{"formula": "C1b MgAgAs", "xc": "DFT (r2SCAN)", "unit cell volume [Å³]": 240.5, "number of formula units Z": 4}
{"formula": "In3Ga5As8", "sg": "No. 160", "xc": "DFT (r2SCAN)", "unit cell volume (hexagonal axes) [Å³]": 1194, "number of formula units Z": 3, "volume per atom [Å³]": 24.88}